Calculated properties

| compound | space group | method | effective e33 along the optimum direction [C/m²] | maximum longitudinal piezoelectric coefficient d33* [pC/N] | largest shear piezoelectric modulus d [pC/N] | unsigned hydrostatic piezo coefficient dh [pC/N] | maximum longitudinal piezoelectric voltage coefficient [mV m/N] | maximum thickness-mode electromechanical coupling coefficient k_t² [%] |
|---|---|---|---|---|---|---|---|---|
| TmNiBi | F-43m | r2SCAN | 0.23 | 2.3 | 4.0 | 0.0 | 11.2 | 0.2 |
| rhombohedral CsGeCl3 | R3m | r2SCAN+rVV10 and r2SCAN | 0.50 | 13.1 | 15.2 | 26.4 | 132 | 9.5 |
| CaTiS3O12 | R3c | r2SCAN | 0.32 | 4.5 | 6.2 | 2.8 | 36.9 | 0.8 |
| Cd2OS | I-42d | r2SCAN | 0.66 | 12.5 | 25.2 | 0.0 | 115 | 3.7 |
| LuY3O6 | C2 | r2SCAN | 0.06 | 0.3 | 0.5 | 0.2 | 2.4 | 0.0 |
| PbBaGeO4 | P2_12_12_1 | r2SCAN | 0.10 | 1.6 | 5.8 | 0.0 | 13.3 | 0.1 |
| GeRuS | Pmn2_1 | r2SCAN | 0.88 | 2.3 | 3.5 | 3.8 | 9.7 | 0.9 |
| ZnHgSe2 | Pmn2_1 | r2SCAN+rVV10 and r2SCAN | 0.32 | 5.7 | 10.6 | 0.2 | 41.9 | 0.8 |